Simulation summary

Calculations on Cs8PI5 (I-4) with r²SCAN+rVV10 yield an atomic volume of 49.5 A^3/atom.
Calculations on YRhTe (F-43m, no. 216) (temperature: 300) with Boltzmann equation in r²SCAN yield an average κL (r2SCAN, 300 K) of 7.2 W/(m·K), a lowest principal lattice thermal conductivity at 300 K from the phonon Boltzmann equation with r2SCAN force constants of 7.24 W/(m·K), a lattice thermal conductivity anisotropy ratio κ_max/κ_min at 300 K (BTE, r2SCAN) of 1.00, a mean relative spectral width of the phonon modes at 300 K from Boltzmann transport theory at the r²SCAN level of 0.72 % and a wave-like tunneling fraction of the lattice thermal conductivity at 300 K from the Boltzmann transport equation with r2SCAN of 0.72 %.